Calculated properties

compound & symmetry & case & method & lowest optical phonon at the zone centre (negative if imaginary) [cm⁻¹] & mean electronic relative permittivity & long-wavelength refractive index (mean over directions) \\
\hline
KNa4CuO2Se & P4/mmm & -1.5% uniaxial strain along [001] & DFT (PBEsol) & 70.43 & 3.642 & 1.909 \\